Eu2Pt4AlSi3 (space group P-4m2), 151Eu Mössbauer effect by r2SCAN => Eu Mössbauer shift δ (w.r.t. EuF3) -7.5 mm/s, electric quadrupole interaction parameter eQV_zz for europium 8.56 mm/s, principal EFG component Vzz at the Eu site 6.81 ×10²¹ V/m², electric field gradient asymmetry η at the europium nucleus 0.24